Within r²SCAN, open-framework Si (Si24) is found to have an acceptor ionisation energy in the hydrogen-like model of 42.4 meV, an orbit radius of an acceptor-bound hole in the hydrogenic model of 14.1 angstrom and a static dielectric constant for point-charge screening of 11.5.